First-principles data

## LuPO4 (space group P4/nbm)
r2SCAN+rVV10 results
volume of the unit cell: 124.1 Å³
number of formula units Z: 2

## MgScPdIn (space group F$\bar{4}$3m, No. 216)
LDA results
volume of the unit cell: 287.6 Å³
number of formula units Z: 4

## ordered Sc$_{0.5}$Al$_{0.5}$N (space group Cm, No. 8)
SevenNet-l3i5 (machine-learned potential) results
volume of the unit cell (32 atoms): 391.1 Å³

## LaY$_3$In$_2$ (space group Pmc2$_1$, No. 26)
PBEsol results
volume of the unit cell (12 atoms): 337.3 Å³

## Y$_3$NiB$_4$ (space group Immm, No. 71)
PBE results
volume of the unit cell (Z = 2): 248.8 Å³

## NiWF$_6$ (space group R$\bar{3}$, No. 148)
r2SCAN+rVV10 results
volume of the unit cell (hexagonal axes, Z = 3): 292.7 Å³

## ordered AlTe$_{0.5}$Se$_{0.5}$ (space group P$\bar{6}$m2, No. 187)
PET-OMat-S+D3(BJ) (machine-learned potential) results
volume of the unit cell: 219.2 Å³
number of atoms in the cell: 8
volume per atom: 27.40 Å³

## S2Se2VW (space group P-6m2)
PBE+D3(BJ) results
volume of the unit cell: 109.6 Å³
number of formula units Z: 1
volume per atom: 18.27 Å³

## MnSbSe$_2$I (space group C2/m, No. 12)
MACE-MPA-0 (machine-learned potential) results
volume of the unit cell: 563.3 Å³
number of formula units Z: 4

## ScTi$_2$As (space group Cmcm, No. 63)
r2SCAN+D3(BJ) results
volume of the unit cell: 283.5 Å³
number of atoms in the cell: 16

## Zn2Ge (space group Fm-3m)
LDA results
volume of the unit cell: 203.8 Å³
number of formula units Z: 4

## Al$_3$NiPt (space group P3m1, No. 156)
PBEsol results
volume of the unit cell: 73.70 Å³
number of atoms in the cell: 5
volume per atom: 14.74 Å³

## tetragonal scheelite bismuth vanadium tetraoxide
optB88-vdW results
volume of the unit cell (Z = 4): 318.0 Å³

## delafossite copper tantalum nitride (space group R$\bar{3}$m, No. 166)
r2SCAN results
volume of the unit cell (hexagonal axes): 149.1 Å³
number of atoms in the cell: 12

## CsTaF$_3$ (space group Pm$\bar{3}$m, No. 221)
r2SCAN+D3(BJ) results
volume of the unit cell (5 atoms): 81.74 Å³
volume per atom: 16.35 Å³

## LaIrIn$_2$ (space group Cmcm, No. 63)
r2SCAN+SOC results
volume of the unit cell (16 atoms): 374.1 Å³